DFT results

Compound, Space group, Case, Theory, Remark, Result
Eu₃TiO₆, Cmc2₁, -, r2SCAN, -, europium 5d density of states at the Fermi energy per eV per europium atom 0.045; europium 4f density of states at the Fermi energy per eV per europium atom 3.14; titanium 3d density of states at the Fermi energy per eV per titanium atom 0.035; oxygen 2p density of states at the Fermi energy per eV per oxygen atom 0.084
amorphous Al₃₅.₉Ca₆.₄Sr₃.₇O₃₄N₂₀, -, -, r2SCAN+rVV10, a learned potential made the glass, density (d) 3.196 g cm⁻³; elastic modulus 146.476 GPa; average cation coordination number 4.632; average bond length 2.042 Å; formation energy E_f -2.509 eV atom⁻¹
Li₂Zr₁₂O₂₅, P1, -, HSE06, -, ε_∞ 3.42; frequency of the softest optical mode at the Brillouin-zone center 30 cm^-1; top of the phonon spectrum at Γ with the LO–TO correction applied 944 cm^-1
FeCo₄Ni₈, C2/m, "(001)-oriented surface, 10.1 Å film", PBEsol+SOC, -, vacuum work function 4.29 eV